Calculated properties

Within r2SCAN+rVV10, Cs2(N3)Br (P4/mbm) is found to have an energy above the convex hull of 0.0 meV per atom, a cohesive energy of 3.77 eV per atom and a theoretical density of 4.02 g/cm³. iron rhodium gallium silicide (Fe4Rh2GaSi) (P-4m2) was studied in r2SCAN + spin-orbit coupling, where its magnetization due to electron spin equals 1.26 T. Within HSE06, CsBaPSe4 (P2_1/m) is found to have a computed band gap E_g of 2.33 eV. indium gallium nitride (InGa3N4) (Amm2) (under biaxial strain of -2% in the (001) plane) was studied in r2SCAN, where its largest In–ligand distance in the first coordination shell equals 2.107 Å and its ε_⊥ (normal to the (001) plane) equals 2.233 %. cesium bismuth copper sulfide (CsBi2CuS4) (Cmc2_1) was studied in r2SCAN+rVV10, where its conduction-band effective mass equals 0.33 mₑ. Within r2SCAN, TiMnCo2Rh2Al2 (P-4m2) is found to have an EFG V_zz (Ti) of 0.34 ×10²¹ V/m², a quadrupole asymmetry parameter for titanium of 0.00, a size of the Ti NMR quadrupolar coupling C_Q of 2.02 MHz, a maximum titanium nuclear quadrupole resonance (NQR) frequency of 0.433 MHz, an EFG V_zz (Mn) of -0.37 ×10²¹ V/m² and a quadrupole asymmetry parameter for manganese of 0.00. Within r2SCAN+rVV10, lithium chloride (100) deposited on Cd2GeAs4(101), coincidence cell 2 is found to have an interfacial work of separation of 0.255 J/m2, a minimum distance across the interface d_min of 2.62 Å and an interfacial dipole energy of -0.834 eV. Within r2SCAN+U+rVV10, potassium vanadium bromide (K3VBr6) (R-3c) is found to have an energy above the convex hull of 0.0 meV per atom and a theoretical density of 3.37 g/cm³. Al_B-Al_B in hexagonal BN was studied in r2SCAN (remark: Al_B–Al_B(-1) has rearranged away from the named sites), where its pair binding energy ((Al_B-Al_B)^{-1} from Al_B^{-1} + Al_B^{0}, energy released on pairing) equals 1.21 eV. The neutral Vac_V defect in V3(PO4)2 (P2_1/c) (in the vanadium-rich limit) was studied in r2SCAN+U, where its formation energy E_f equals 1.82 eV. Within r2SCAN+rVV10 shifted to the HSE06 gap, francium copper manganese sulfide (Fr2CuMnS4) (Fddd) is found to have a RI at 589 nm (along a) of 1.98, a refractive index along the b axis at 589 nm of 2.27 and a refractive index along the c axis at 589 nm of 2.34. intermetallic ErCoSn (Pnma) was studied in r2SCAN, where its plasma frequency equals 1.56 eV, its √⟨v_F²⟩ equals 1.93 ×10⁵ m/s, its ρλ equals 42.9 ×10⁻¹⁶ Ω m², its minimum plasma frequency equals 1.48 eV, its plasma frequency along the direction where it is highest equals 1.62 eV and its product of bulk resistivity and mean free path (ρ_0λ) along the optimal axis equals 42.3 ×10⁻¹⁶ Ω m².